V6Mo5Rh in Immm was studied in DFT-r2SCAN, where its cell volume equals 339.1 Å³, its number of atoms in the cell equals 24 and its volume per atom equals 14.13 Å³.

Within DFT (LDA), Ta6CN2 in P312 is found to have a unit cell volume of 117.6 Å³ and a number of atoms in the cell of 9.

YPb2Ge2 in P-3m1 was studied in DFT (LDA), where its unit cell volume (5 atoms) equals 130.3 Å³ and its volume per atom equals 26.05 Å³.

WVAl in P3m1 was studied in DFT-r2SCAN, where its unit cell volume (3 atoms) equals 44.01 Å³.

HgP2 in P63/mmc was studied in r2SCAN+D3(BJ), where its volume of the conventional unit cell (6 atoms) equals 134.8 Å³.

Al3Cu2Ta3 in P3m1 was studied in EAM (force field), where its cell volume V equals 140.5 Å³ and its number of atoms in the cell equals 8.

Within PBE0, low-barium disilicate is found to have a unit-cell volume of 487.7 Å³ and a number of atoms in the cell of 32.

Within r2SCAN+rVV10, Zn2MnWS6 in P-3 is found to have a unit cell volume (Z = 8) of 1530 Å³.